1. UCr2O6 (P-31m, #162), temperature: 300, mass of: U, mass: 48.0: Boltzmann equation in the hybrid HSE06, with U's mass set to 48 (remark: without scattering by spins) direction-averaged lattice thermal conductivity κ_lat at 300 K from the HSE06 phonon BTE with one element's atomic mass altered 32.33 W m-1 K-1, lattice thermal conductivity along the most conductive direction at 300 K from the Boltzmann transport equation (HSE06, atomic mass of one element changed) 32.59 W m-1 K-1, lowest directional κL at 300 K from the HSE06 phonon Boltzmann transport equation with one element's mass modified 31.81 W m-1 K-1, phonon thermal conductivity anisotropy (highest/lowest direction) at 300 K from the Boltzmann equation in HSE06, with mass substitution on one element 1.02, isotopically pure κ_lat at 300 K (orientational average, phonon BTE, HSE06, mass substitution on one element) 32.61 W m-1 K-1, κL along a at 300 K (HSE06 BTE, one element's mass changed) 32.59 W m-1 K-1